Calculated properties

r²SCAN gives MgTi4Ir5 (space group P4/mmm) a g(EF) of 0.58 per eV per atom.
r²SCAN predicts that CaLaMg4 (space group Imm2) has a g(EF) of 0.98 per eV per atom.
r²SCAN gives Cu4Au5Al (space group P4/mmm, no. 123) a g(EF) of 0.28 per eV per atom.
r²SCAN predicts that Pt4CuZn5 (space group P4/mmm) has a g(EF) of 0.24 per eV per atom.
r²SCAN predicts that Lu6Cu23 (space group Fm-3m, no. 225) has a g(EF) of 0.53 per eV per atom.
r²SCAN predicts that LaRh4Ge6 (space group I-42m) has a g(EF) of 0.31 per eV per atom.
r²SCAN predicts that Ba2Ag2Al (space group C2/c) has a g(EF) of 0.59 per eV per atom.
r²SCAN predicts that Ca2MgRh5B2 (space group P4/mbm, no. 127) has a g(EF) of 0.33 per eV per atom.